We ran r²SCAN on hafnium tungsten oxide (HfW2O8) (C2/c, no. 15) and found that its lattice thermal conductivity κa at room temperature from r2SCAN BTE calculations is 2.43 W/(m·K), its κL along b at room temperature (r2SCAN, phonon BTE) is 1.96 W/(m·K), its r2SCAN BTE lattice thermal conductivity along c at room temperature is 2.63 W/(m·K), its phonon mean free path at which the normalized cumulative κL reaches 0.5 (BTE with r2SCAN, T = 300 K) is 5.9 nm, its mean κ_lat at room temperature with no phonon–isotope scattering (r2SCAN phonon BTE) is 2.37 W/(m·K) and its four-phonon (4ph) share of scattering among the phonons responsible for heat transport at room temperature from the Peierls–Boltzmann equation in r2SCAN is 12.8 %.
When HoFeO3 (Pnma) is calculated with r²SCAN (remark: without scattering by spins), the lattice thermal conductivity κa at room temperature from r2SCAN BTE calculations is 4.87 W/(m·K), the κL along b at room temperature (r2SCAN, phonon BTE) is 4.59 W/(m·K), the r2SCAN BTE lattice thermal conductivity along c at room temperature is 5.11 W/(m·K), the mean κ_lat at room temperature with no phonon–isotope scattering (r2SCAN phonon BTE) is 4.88 W/(m·K) and the phonon thermal conductivity κph in the direction where it is highest, from the Boltzmann equation with r2SCAN at room temperature is 5.11 W/(m·K).
We ran r²SCAN on GeSi7 (P-43m, no. 215) and found that its lattice thermal conductivity κa at room temperature from r2SCAN BTE calculations is 68.61 W/(m·K), its κL along b at room temperature (r2SCAN, phonon BTE) is 68.61 W/(m·K), its r2SCAN BTE lattice thermal conductivity along c at room temperature is 68.61 W/(m·K), its phonon mean free path at which the normalized cumulative κL reaches 0.5 (BTE with r2SCAN, T = 300 K) is 334.4 nm, its mean κ_lat at room temperature with no phonon–isotope scattering (r2SCAN phonon BTE) is 76.44 W/(m·K) and its four-phonon (4ph) share of scattering among the phonons responsible for heat transport at room temperature from the Peierls–Boltzmann equation in r2SCAN is 5.1 %.
When cesium copper sulfide (CsCu3S3) (Pm-3n, no. 223) is calculated with r²SCAN (remark: without scattering by electrons; metallic, and in good metals electrons carry most of the heat; the lattice part leaves out scattering by electrons, so may be too high), the lattice thermal conductivity κa at room temperature from r2SCAN BTE calculations is 3.55 W/(m·K), the κL along b at room temperature (r2SCAN, phonon BTE) is 3.55 W/(m·K), the r2SCAN BTE lattice thermal conductivity along c at room temperature is 3.55 W/(m·K), the mean κ_lat at room temperature with no phonon–isotope scattering (r2SCAN phonon BTE) is 3.56 W/(m·K) and the phonon thermal conductivity κph in the direction where it is highest, from the Boltzmann equation with r2SCAN at room temperature is 3.55 W/(m·K).